r²SCAN predicts that triclinic KBiCu2S3 (P-1, #2) has a C24 of 0.2 GPa, a C25 of 0.4 GPa, a C26 of 1.4 GPa, a C34 of 0.8 GPa, a C35 of -1.1 GPa and a C36 of 1.4 GPa.